Computed values

- Ge3SeS2 in Ima2: rev-vdW-DF2 unit cell volume (24 atoms) 533.0 Å³